We ran r2SCAN+D3(BJ)-ATM on a (100)-oriented surface of YCaSe2F (P4/nmm) (d_slab = 7.9 Å) and found that its surface electron affinity χ is 3.77 eV.